Calculated properties

Calculations on Ni14TiSb (space group #123) with DFT-r2SCAN yield a calculated Eg (with SOC) of 0.00 eV.

With DFT-r2SCAN, we obtain for Ir4Ba3Ge16 (space group #139) a calculated Eg (with SOC) of 0.00 eV. Experimentally, it has a band gap of 0 eV (a metal, no gap).

With DFT-HSE06, we obtain for SnNiPoO (space group #129) a calculated Eg (with SOC) of 0.00 eV.

Calculations on AuCuTl2Se4 (space group #82) with DFT-HSE06 yield a calculated Eg (with SOC) of 0.00 eV.

With DFT-HSE06, we obtain for InRhRuHf (space group #216) a calculated Eg (with SOC) of 0.00 eV.

With DFT-r2SCAN, we obtain for Ir2MgK3O9 (space group #194) a calculated Eg (with SOC) of 0.00 eV.

With DFT-r2SCAN, we obtain for InAu3Ca4 (space group #25) a calculated Eg (with SOC) of 0.00 eV.

With DFT-r2SCAN, we obtain for MgZrCoIr (space group F-43m) a calculated Eg (with SOC) of 0.00 eV.